Calculated properties

Li$_{3}$Cu$_{3}$Ga$_{2}$ [R3m] | r²SCAN | cell volume V (hexagonal axes): 304.1 Å³ | number of atoms in the cell: 24